Sb2As (space group C2/m)
functional: r2SCAN+rVV10
bulk modulus: 44 GPa

Mg2Rb2S3 (space group C2/m)
functional: AMSET without the carriers' screening of phonons (r2SCAN's bands fitted to HSE06's, with spin-orbit coupling)
relative contribution of polar optical phonons to hole scattering in the pure crystal at 600 K: 95 %
AMSET peak σS² along the most favorable axis divided by σS² along the least favorable axis at equal p-type doping and 600 K: 172.2
maximum p-type power factor along the best axis at 600 K from AMSET: 3.8 μW/(cm K²)
σ (p = 10¹⁹ cm⁻³, 600 K, AMSET): 1 S/cm
hole mobility at p = 10¹⁹ cm⁻³ and 600 K (AMSET): 0.0 cm²/(V s)

NbWAlCu (space group Pmm2)
functional: PET-OMat-S (machine-learned potential)
lowest optical phonon frequency at Γ (imaginary shown as negative): -74.54 cm⁻¹

NiAsP (space group P21/c)
functional: r²SCAN
average Bader charge of Ni: 0.13 e
average Bader charge of As: 0.02 e
average Bader charge of P: -0.16 e

V3SbP6O24 (space group P1)
functional: r²SCAN
bulk modulus divided by modulus of rigidity: 1.33
speed of longitudinal sound waves: 6.20 km/s
transverse sound velocity: 3.80 km/s
Debye velocity: 4.20 km/s
θD: 534 K
glass limit of κ_lat: 1.4 W/(m K)

Au2Cs5OI (space group Immm)
functional: r2SCAN+rVV10
me*[001]: 1.0 m_0
a-axis electron effective mass: 1.1 m_0
electron m* (∥ b): 1.1 m_0

K2Sc2Bi2S (space group I4/mmm)
functional: HSE06
calculated band-gap energy: 0.00 eV

C16H10Fe4O12S4 (space group P-1), 57Fe Mössbauer spectrum
functional: r2SCAN+rVV10
average isomer shift relative to α-Fe: -0.19 mm/s

Zn6AgPt5 (space group Cmmm)
functional: r²SCAN
volume: 14.3 A^3/atom

Ca26CdC27Se9 (space group P3m1)
functional: B3LYP
calculated band-gap energy: 2.35 eV

V2K3Cl7 (space group I4/mmm)
functional: r2SCAN+U+rVV10
CBM effective mass: 1.40 m_0

Pt5PdS12 (space group C2/m), on the lattice of Pt5PdSe12
functional: r2SCAN+D3(BJ)
average nearest-neighbor distance ⟨dNN⟩: 2.430 Å
S-site bond length averaged over the 3 nearest neighbours: 2.431 Å